Computed values

crystal	method	remark	work of separation per unit area [J/m^2]
cubic niobium nitride (100)/strontium titanate (100) interface	r2SCAN+rVV10	this method failed a lab check: work of separation	1.60